Simulation summary

## Ti3Si (P63/mmc)
DFT (r2SCAN) results
magnetic moment: 0.00 μB per formula unit

## C10H14N4NiO10 (P-1, No. 2)
r2SCAN+rVV10 results
remark: another spin order may be lower
total magnetic moment per formula unit: 2.00 μB

## FePtO3 (R-3, No. 148)
DFT (PBEsol) results
remark: not the ground state
net magnetic moment: 0.00 μB per formula unit

## Tl9InTe6 (I4/m, No. 87)
r2SCAN+rVV10 results
magnetic moment per formula unit: 0.00 μB